DFT results

formula & space group & method & result \\
\hline
orthorhombic Sc$_3$AgO & Cmcm & r²SCAN & energy above the hull (EAH) 72 meV/atom; cohesion energy 4.96 eV per atom; density of states at the Fermi level 0.82 per eV per atom; unrenormalized Sommerfeld coefficient γ$_0$ 9.70 mJ/(mol K²); crystallographic density D$_x$ 4.99 g/cm3 \\
tetragonal TiTe (titanium monotelluride) & P4/nmm & PBEsol+DMFT & linear specific heat coefficient γ 3.218 mJ/(mol K²) \\